When La2AgAs [Cmcm, No. 63] is calculated with r²SCAN+rVV10, the cell volume V is 477.4 Å³ and the number of atoms in the cell is 16.

When Sc4AgGa12 [Im-3m, No. 229] is calculated with r2SCAN, the cell volume V (Z = 2) is 590.6 Å³.

We ran LDA on Sb2O3 [Pccn] and found that its cell volume V is 318.4 Å³, its number of formula units Z is 4 and its volume per atom is 15.92 Å³.

We ran RPBE+D3 on antifluorite Be2Si and found that its cell volume V (Z = 4) is 144.6 Å³ and its volume per atom is 12.05 Å³.

When PdAuCuSn2 [P3m1, No. 156] is calculated with r²SCAN+SOC, the cell volume V (5 atoms) is 93.93 Å³.

When Ti3Mo3Sn2B [P-62m] is calculated with r2SCAN, the cell volume V is 146.5 Å³ and the number of formula units Z is 1.

We ran PET-OMat-S (machine-learned potential) on AlGaH6 [Imma, No. 74] and found that its cell volume V is 390.4 Å³ and its number of formula units Z is 4.

We ran r²SCAN+D3(BJ) on C5H13Cl3N2Cd [P21, No. 4] and found that its cell volume V is 541.9 Å³, its number of atoms in the cell is 48 and its volume per atom is 11.29 Å³.

When Mn (elemental manganese) [P63/mmc, No. 194] is calculated with LDA, the cell volume V (6 atoms) is 60.45 Å³.

We ran r2SCAN on BiRuO4 [C2/c, No. 15] and found that its cell volume V is 297.6 Å³ and its number of formula units Z is 4.

When Sr3Cu4Sn4 [I-43m] is calculated with r2SCAN, the cell volume V is 527.3 Å³ and the number of formula units Z is 2.

When Au2HgSiTe4 [I-42m, No. 121] is calculated with PET-OMAD-S (machine-learned potential), the cell volume V is 487.2 Å³ and the number of formula units Z is 2.

When YNi2B2C (yttrium nickel borocarbide) [Fmmm, No. 69] is calculated with r2SCAN, the cell volume V is 257.7 Å³ and the number of formula units Z is 4.

When TlMgAlCl6 [P312, No. 149] is calculated with r²SCAN+SOC, the cell volume V (Z = 1) is 245.2 Å³.

When FeCuGa2 [P4/mmm, No. 123] is calculated with LDA (remark: doubtful: it relaxed to a cell whose proportions differ from the given one's by over 8%), the cell volume V (Z = 1) is 47.73 Å³.

When ScRhGa [P-6m2, No. 187] is calculated with HSE06, the cell volume V is 50.03 Å³, the number of formula units Z is 1 and the volume per atom is 16.68 Å³.